Computed values

Q: What does DFT-PBE give for a free-standing 2D crystal of PdTaNbS6 (palladium tantalum niobium sulfide)?
A: The lattice parameter a is 3.282 angstrom, the b lattice parameter is 18.28 angstrom, the mean nearest-neighbor separation is 2.413 angstrom, the thickness between the outermost atoms is 3.650 angstrom, the shortest S nearest-neighbour distance is 2.345 angstrom and the d_max from S to its first coordination shell is 2.626 angstrom.

Task: estimate the rev-vdW-DF2 result for a free-standing 2D crystal of MoTe2 (molybdenum ditelluride) (bilayer, one layer rotated by 180°, Te at the hollow site).
Answer: lattice parameter a 3.550 angstrom, mean nearest-neighbor separation 2.738 angstrom, thickness between the outermost atoms 10.86 angstrom and interlayer separation d (center to center) 7.232 angstrom

Task: estimate the DFT-PBEsol result for MnCoNi2 intermetallic [Pmmm, #47] (uniaxial strain ∥ [100]: -2.4%).
Answer: lattice parameter a 2.402 angstrom, b lattice parameter 3.552 angstrom, lattice constant c 4.929 angstrom, calculated density 9.132 g cm⁻³, mean nearest-neighbor separation 2.402 angstrom and shortest Co nearest-neighbour distance 2.402 angstrom

Task: estimate the DFT-PBEsol result for YGaN2 (yttrium gallium nitride) [P3m1, #156] (ε_biax = -2% in the (0001) plane).
Answer: lattice parameter a 3.449 angstrom, lattice constant c 5.571 angstrom, calculated density 5.400 g cm⁻³, mean nearest-neighbor separation 2.013 angstrom, shortest Y nearest-neighbour distance 2.146 angstrom and d_max from Y to its first coordination shell 2.305 angstrom

Q: What does DFT-PBEsol give for Mg2Ti3O8 (magnesium titanium oxide) [P63mc, #186]?
A: The lattice parameter a is 5.912 angstrom and the lattice constant c is 9.353 angstrom.

Task: estimate the DFT (r2SCAN) result for cubic potassium bismuthide [Fm-3m, #225] (pressurized to 1 GPa).
Answer: lattice parameter a 8.423 angstrom, calculated density 3.627 g cm⁻³, mean nearest-neighbor separation 3.647 angstrom, shortest K nearest-neighbour distance 3.647 angstrom, d_max from K to its first coordination shell 3.647 angstrom and relative volume variation -6.267 %
In the lab, K3Bi (HT, BiF3 type, Fm-3m) at ambient pressure shows a = 8.805 Å (phase stable above 673 K). In the lab, K3Bi (hexagonal, P63/mmc) at ambient pressure shows a density of 2.98 g/cm³ (calculated density).

Q: What does DFT-PBEsol give for dolomite CaMgC2O6 [R-3]?
A: The lattice parameter a is 4.818 angstrom, the lattice constant c is 15.85 angstrom, the calculated density is 2.882 g cm⁻³, the mean nearest-neighbor separation is 1.480 angstrom, the shortest Mg nearest-neighbour distance is 2.081 angstrom and the d_max from Mg to its first coordination shell is 2.081 angstrom.
As measured, CaMgC2O6 (R-3) has a = 4.842, c = 15.95 Å (dolomite) and a density of 2.85 g/cm³ (dolomite, specific gravity).

Task: estimate the DFT-PBEsol result for B3 zinc oxide (pressurized to 6 GPa).
Answer: lattice parameter a 4.494 angstrom, calculated density 5.955 g cm⁻³, mean nearest-neighbor separation 1.946 angstrom, shortest Zn nearest-neighbour distance 1.946 angstrom, d_max from Zn to its first coordination shell 1.946 angstrom and relative volume variation -3.678 %
In the lab, ZnO (zinc-blende, F-43m) at ambient pressure shows a = 4.47 Å. In the lab, ZnO (zincite, P63mc) at ambient pressure shows a density of 5.6 g/cm³.

Task: estimate the DFT-PBE result for RuNiGeSi [P21/m] (+1.5% biaxial strain in the (010) plane).
Answer: lattice parameter a 5.682 angstrom, b lattice parameter 3.047 angstrom, lattice constant c 6.451 angstrom, calculated density 7.748 g cm⁻³, mean nearest-neighbor separation 2.404 angstrom and shortest Ge nearest-neighbour distance 2.460 angstrom

Q: What does DFT (r2SCAN) give for TiMo2Pt intermetallic [P42/mmc, #131]?
A: The lattice parameter a is 4.999 angstrom, the lattice constant c is 4.982 angstrom, the calculated density is 11.60 g cm⁻³ and the mean nearest-neighbor separation is 2.563 angstrom.

Q: What does DFT-PBEsol give for AlB2-type YB2 [P6/mmm]?
A: The lattice parameter a is 3.275 angstrom, the lattice constant c is 3.821 angstrom, the calculated density is 5.172 g cm⁻³ and the mean nearest-neighbor separation is 2.156 angstrom.
As measured, it has a = 3.304, c = 3.846 Å (AlB2 type) and a density of 5.07 g/cm³ (AlB2 type, calculated from lattice constants, X-ray density).

Task: estimate the DFT (LDA) result for a free-standing 2D crystal of BiNbSe4 (bismuth niobium selenide) (uniaxial strain of +1.5% in the sheet plane, transverse to the shortest primitive vector).
Answer: lattice parameter a 3.599 angstrom, b lattice parameter 6.959 angstrom, mean nearest-neighbor separation 2.614 angstrom, thickness between the outermost atoms 3.223 angstrom, shortest Bi nearest-neighbour distance 2.845 angstrom and d_max from Bi to its first coordination shell 2.850 angstrom

Q: What does DFT-PBEsol give for SrMgF4 (strontium magnesium fluoride) [P4/mmm, #123]?
A: The lattice parameter a is 3.755 angstrom, the lattice constant c is 5.511 angstrom, the calculated density is 4.017 g cm⁻³, the mean nearest-neighbor separation is 2.271 angstrom and the average distance d_avg from Mg to the 8 nearest atoms is 2.240 angstrom.
Measurements on SrMgF4 (Cmcm) find a density of 3.9 g/cm³ (X-ray density, X-ray powder diffraction).

Q: What does DFT-PBEsol give for rhombohedral aluminum carbide (pressurized to 20 GPa)?
A: The lattice parameter a is 3.232 angstrom, the lattice constant c is 24.13 angstrom, the calculated density is 3.285 g cm⁻³, the mean nearest-neighbor separation is 1.904 angstrom, the shortest Al nearest-neighbour distance is 1.861 angstrom and the d_max from Al to its first coordination shell is 2.097 angstrom.
Experimentally, Al4C3 (D7_1, R-3m) at ambient pressure has a = 3.329, c = 24.933 Å. Experimentally, Al4C3 (hexagonal, R-3m) at ambient pressure has a density of 2.99 g/cm³.

Task: estimate the PBE+D3(BJ) result for VSnSSe3 [Cm, #8].
Answer: lattice parameter a 12.97 angstrom, b lattice parameter 3.518 angstrom, lattice constant c 6.563 angstrom, calculated density 5.574 g cm⁻³, mean nearest-neighbor separation 2.460 angstrom and interaxial angle β in the conventional cell 119.2 degrees

Task: estimate the DFT-PBEsol result for hexagonal close-packed zirconium.
Answer: lattice parameter a 3.185 angstrom, lattice constant c 5.119 angstrom, calculated density 6.738 g cm⁻³, mean nearest-neighbor separation 3.152 angstrom, shortest Zr nearest-neighbour distance 3.152 angstrom and d_max from Zr to its first coordination shell 3.185 angstrom
In experiments on Zr (P63/mmc), a = 3.232, c = 5.148 Å (α) and the density is 6.49 g/cm³ (hcp, 298 K).